1. a-GeTeS (atomic ratio Ge:Te:S = 19:22:59): r²SCAN with HSE06's shift (remark: a learned potential made the glass; this method failed a lab check: Tauc gap, between like materials) calculated Tauc gap 1.432 eV
2. trigonal TiTaCAs in P-3m1: r2SCAN mean Bader charge on titanium atoms 1.60 e, mean Bader charge on tantalum atoms 1.63 e, mean Bader charge on carbon atoms -2.02 e, mean Bader charge on arsenic atoms -1.21 e
3. trigonal SrSn4O9 in P321, (11-21) facet: r2SCAN surface energy γ 0.7 J/m^2
4. rhombohedral Ni2CuIn4 in R-3m: SevenNet-0 (machine-learned potential) ΔE_f -0.1 eV/atom